First-principles data

tetragonal Sc2Pt2In (P4/mbm, tetragonal), (100) surface, outermost layer In, subsurface Pt and, on the other side, outermost layer Pt, subsurface Sc by r2SCAN meta-GGA -> mean surface energy 1.47 J/m², mean tensile surface stress averaged over directions 1.4 N/m
tetragonal GeSiC (I-4m2, tetragonal), (100) surface, 6.6 Å slab by HSE06 hybrid DFT -> density of states within about 0.2 eV of the Fermi level 0.140 states/eV per atom
NbVS4 (Pm) by r²SCAN+rVV10 -> electrons per atom (filled shells, Nb 4d) 4.0, electrons per atom (filled shells, V 3d) 3.8, band centre from the valence band top (filled shells, V 3d) -2.09 eV, electrons per atom (filled shells, S 3p) 4.4, band centre from the valence band top (filled shells, S 3p) -2.86 eV
hexagonal ZrSiC2 (P6_3mc, hexagonal) by DFT (PBEsol) -> electron effective mass 0.21 m_e
trigonal BiNiTeO6 (P-31c, trigonal) by r²SCAN+U (remark: has imaginary modes) -> most imaginary phonon frequency -207 cm-1
triclinic Y4Pt4GaSn5 (P1, triclinic) by r2SCAN meta-GGA -> mean distance from Sn to its 6 nearest neighbours 2.899 Å
Bi3Tl3Se2STe3 (Cm) by PET-OMat-S (machine-learned potential) (remark: without LO-TO splitting) -> highest zone-center phonon 159 cm-1
monoclinic Ca2SiF8 (C2/m, monoclinic), (001) surface, outermost layer Ca, subsurface 3 F by r2SCAN meta-GGA -> outer atoms move out from slab middle (Ca) -0.29 Å
orthorhombic arsenic monosulfide (P2_12_12_1, orthorhombic) by r²SCAN+rVV10 -> electron effective mass 0.97 m_e
monoclinic Hf2Ni (C2/m, monoclinic) by r2SCAN meta-GGA -> magnetic moment 0.00 μB/atom
tetragonal YCu2ScO2Se2 (P4mm, tetragonal) by r2SCAN meta-GGA -> energy above hull 52 meV/atom, cohesive energy 5.42 eV/atom, density 6.01 g/cm³
β-magnesium pyrophosphate, hole transport by HSE06 + SOC -> Seebeck coefficient at 600 K (doping 1e+18 per cm³) 734 μV/K, Seebeck coefficient at 600 K (doping 1e+19 per cm³) 536 μV/K, Seebeck coefficient at 600 K (doping 1e+20 per cm³) 340 μV/K, Seebeck coefficient at 600 K (doping 1e+21 per cm³) 158 μV/K
Cu2CdSnTe2S2 (Fmm2) by HSE06 hybrid DFT -> calculated least direct gap 0.56 eV, calculated band gap with spin-orbit coupling 0.49 eV
trigonal Li2CoN (P-3m1, trigonal) by r2SCAN meta-GGA -> energy above competing phases -18 meV/atom
monoclinic Ca2Er3Te6 (C2/m, monoclinic) by phonons alone in PBEsol, at 300 K -> mean free path of electrons at 300 K 11.8 nm
trigonal yttrium oxyfluoride, carbon replacing oxygen by r²SCAN with HSE06 band edges (remark: further charges may be stable) -> zero phonon line (electron capture at charge +2) 3.39 eV, relaxation energy (electron capture at charge +2) 1.35 eV, mean phonon energy (electron capture at charge +2) 67 meV, classical barrier to nonradiative capture (electron capture at charge +2) 0.76 eV, emission peak if radiative (electron capture at charge +2) 2.03 eV, emission width at 300 K (electron capture at charge +2) 0.77 eV
tetragonal La4YN5 (I4, tetragonal), negative charge carriers (e⁻) by HSE06 + SOC -> Seebeck coefficient at 900 K (doping 1e+18 per cm³) -479 μV/K, Seebeck coefficient at 900 K (doping 1e+19 per cm³) -317 μV/K, Seebeck coefficient at 900 K (doping 1e+20 per cm³) -140 μV/K
bradleyite (Na3Mg(CO3)(PO4)) by r2SCAN meta-GGA -> mean on site force constant (Na) 55 N/m, mean on site force constant (Mg) 170 N/m, mean on site force constant (C) 911 N/m, mean on site force constant (P) 1042 N/m, mean on site force constant (O) 361 N/m
cubic Ca2RuH6 (Fm-3m, cubic) by G0W0+BSE -> refractive index at 589 nm with excitons 2.146
triclinic Mo8FeW (P-1, triclinic) by PET-OMat-S (machine-learned potential) (remark: not the ground state; without LO-TO splitting) -> highest zone-center phonon 252 cm-1
triclinic Lu4Hf3O12 (P-1, triclinic) by r2SCAN meta-GGA -> mean Bader basin volume (Lu) 11.7 Å³, mean Bader basin volume (Hf) 10.2 Å³, mean Bader basin volume (O) 13.4 Å³
TiC(100) deposited on BaSnO3(110), coincidence cell 4 by r²SCAN+rVV10 (remark: this method failed a lab check: work of separation) -> work of separation 1.25 J/m²
Os(0001)/CaSnO3(001) by r²SCAN+rVV10 (remark: this method failed a lab check: a work of adhesion's change between two substrates) -> work of separation 2.10 J/m², work of adhesion (at most twice the metal's surface energy) 2.10 J/m², contact angle 115 degrees
BaTe (Pm-3m), (110) surface, ending in BaTe over BaTe, from the bulk band edges by HSE06 hybrid DFT -> surface ionization energy 4.08 eV [measured: BaTe (cubic, Fm-3m): surface ionisation energy 4.8 eV (298 K, photoelectric threshold)]
orthorhombic DyReB4 (Pbam, orthorhombic) by r2SCAN meta-GGA -> shear modulus 206 GPa, Young's modulus 481 GPa, Poisson ratio 0.17, density 10.5 g/cm³, hydrostatic bulk modulus 242 GPa, universal anisotropy index 0.02
monoclinic Tl2US2F2 (C2/m, monoclinic) by r²SCAN+rVV10 -> magnetisation 0.14 T
monoclinic Ba2CuAgCd2S5 (Cm, monoclinic), +2.25% biaxial strain parallel to (001) by DFT (PBEsol) -> calculated smallest direct gap 0.907 eV
a-Ge41As25Se34 by r²SCAN+rVV10 (remark: a learned potential made the glass; its conductivities tend to be high) -> Cahill-Pohl minimum thermal conductivity at 300 K 0.40 W/(m K), Cahill-Pohl minimum thermal conductivity at high temperature 0.41 W/(m K), longitudinal speed of sound 3.07 km/s, transverse speed of sound 1.71 km/s
CrFeNi2 (P4/mmm) by r2SCAN meta-GGA -> interband ε2 (3 eV) 19, interband ε2 (5 eV) 5.6
TaP(001) deposited on Al(100), coincidence cell 4 by r²SCAN+rVV10 -> shortest distance across 2.63 Å
triclinic H2AlCl5 (P1, triclinic) by DFT-LDA -> formation energy -1.18 eV/atom
SmRuSi (P4/nmm) by r2SCAN meta-GGA -> mean Bader basin volume (Sm) 21.2 Å³, mean Bader basin volume (Ru) 18.6 Å³, mean Bader basin volume (Si) 20.1 Å³